Computed values

Within LDA, YPtAu2 [#139] is found to have a density of states within about 0.2 eV of the Fermi level of 0.352 states/eV per atom and a mean Fermi velocity of 6.332 10⁵ m/s.
Within r2SCAN, the RaPo (10-10) surface [#194] is found to have a surface energy of 0.4 J/m².
Co4AgTi5 [P4/mmm] was studied in EAM (force field) (remark: doubtful: it relaxed to a cell whose proportions differ from the given one's by over 8%), where its lowest optical phonon at the zone centre (negative if imaginary) equals 63.60 cm⁻¹.
HfZrCTe [#164] was studied in r2SCAN, where its interband ε2 (0.5 eV) equals 42, its interband ε2 (0.75 eV) equals 36, its interband ε2 (1 eV) equals 29, its interband ε2 (1.25 eV) equals 25, its interband ε2 (1.5 eV) equals 21 and its interband ε2 (2 eV) equals 13.
Pd8Cu2Si [C2/m] was studied in r2SCAN, where its mean Bader basin volume (Pd) equals 15.9 Å³, its mean Bader basin volume (Cu) equals 11.3 Å³ and its mean Bader basin volume (Si) equals 8.9 Å³.
KAmSiS4 [#4] was studied in r2SCAN+rVV10, where its energy above hull equals 0.0 meV/atom, its cohesive energy equals 4.45 eV/atom, its density equals 4.18 g/cm³ and its formation energy with spin-orbit coupling equals -1.513 eV/atom.
GaAl6As5P2 [#160] was studied in PBEsol, where its hole mass (harmonic mean over directions) equals 0.239 m_e, its shear modulus (Hill average) equals 41.85 GPa, its Young's modulus (Hill average) equals 106.0 GPa, its elastic constant C11 equals 139.9 GPa and its elastic constant C12 equals 48.23 GPa.
Within r2SCAN, HfMoGa2 [#62] is found to have a permittivity at 633 nm (ε1) of 6.7 and a permittivity at 633 nm (ε2) of 20.
the ThCoSn (0001) surface [#189] (top layer Co2Sn3, then Th3Co) was studied in r2SCAN, where its work function equals 4.7 eV.
Within r2SCAN+rVV10, La6RuIr2Cl3 [#12] is found to have a mean interband ε2 from 800 to 2500 nm of 13.
Ni [#225] was studied in PBEsol, where its elastic Debye temperature equals 521.4 K. Measurements on it find a Debye temperature of 456 K (calorimetric, low-temperature limit).
K2Ba3F8 [P-3m1] was studied in r2SCAN+rVV10, where its density equals 4.03 g/cm³, its energy above competing phases equals 44 meV/atom and its cohesive energy equals 4.99 eV/atom.
Within r2SCAN, the (101) surface of Mg4NiPt3 [I4/mmm] (ending in Mg over Pt, Mg, Pt, Mg and Pt) is found to have a work function of 3.8 eV.
CdInPSe [#160] was studied in r2SCAN+rVV10, where its shear modulus equals 23.5 GPa, its Young's modulus equals 62.6 GPa, its Poisson ratio equals 0.33, its density equals 5.22 g/cm³, its hydrostatic bulk modulus equals 61.8 GPa and its universal anisotropy index equals 0.92.
Within PBEsol, GaAlSb2 [#25] (remark: doubtful) is found to have a mean electronic relative permittivity of 15.87 and a long-wavelength refractive index (mean over directions) of 3.983.
VS3 [#11] (at T = 300 K) was studied in r2SCAN+rVV10, where its median speed (heat carriers along the worst direction) equals 1.7 km/s and its median lifetime (heat carriers along the worst direction) equals 35 ps.
Interstitial H in Mg2NbN3 [C2/c] (in the growth that favours it most) was studied in r2SCAN with HSE06 band edges, where its formation energy with Fermi level in mid gap equals 1.12 eV.
Within r2SCAN, LaNi3Ga2 [#191] is found to have a mean Bader charge (La) of 1.45 e, a mean Bader charge (Ni) of -0.48 e and a mean Bader charge (Ga) of 0.00 e.
Within r2SCAN with spin–orbit coupling, CaO [#194] is found to have a valence spin splitting of 0.00 meV, a valence spin splitting coefficient α of 0.00 eV Å, a conduction spin splitting of 0.00 meV and a conduction spin splitting coefficient α of 0.00 eV Å.
Electrons in CaVSbO6 [P-31c] was studied in HSE06 with spin–orbit coupling, where its highest power factor over relaxation time (300 K) equals 9.4 ×10¹⁰ W/(m K² s), its highest power factor over relaxation time (600 K) equals 17 ×10¹⁰ W/(m K² s) and its highest power factor over relaxation time (900 K) equals 22 ×10¹⁰ W/(m K² s).
Y2C3(100) [I-43d]/MgO(100) [Fm-3m] was studied in r2SCAN+rVV10 with HSE06 band edges (remark: this method failed a lab check: a barrier's change between two metals on one substrate), where its electron barrier equals 2.85 eV and its hole barrier equals 3.85 eV.
a-(SiO2)0.681(MgO)0.255(Al2O3)0.064 was studied in HSE06 (remark: a learned potential made the glass), where its calculated gap with tail states equals 5.563 eV.
Within r2SCAN with HSE06 band edges, F_O in Mg2HfO4 [#12] (Wyckoff 4i, x = 0.16, y = 0, z = 0.32, growth conditions giving the defect its lowest formation energy) (remark: further charges may be stable) is found to have a formation energy with Fermi level at valence band top (charge +1) of -3.99 eV and a formation energy with Fermi level at valence band top (charge -1) of 7.02 eV.
Within r2SCAN, Sc4Pt3Sn [#166] is found to have an electrons per atom (filled shells, Sc 3d) of 1.8, a band centre from the Fermi level (filled shells, Sc 3d) of -2.76 eV, an electrons per atom (filled shells, Pt 5d) of 9.0, a band centre from the Fermi level (filled shells, Pt 5d) of -3.74 eV, an electrons per atom (filled shells, Sn 5s) of 1.4 and a band centre from the Fermi level (filled shells, Sn 5s) of -8.22 eV.